Computed values

Q: What does r²SCAN give for Ni2PtZn in I-4m2?
A: The worst-axis ρ0λ is 10.8 ×10⁻¹⁶ Ω m² and the transport spin polarization Pt is 65 %.

Q: What does r²SCAN give for Mg6In2Ga in C2/m?
A: The worst-axis ρ0λ is 14.2 ×10⁻¹⁶ Ω m².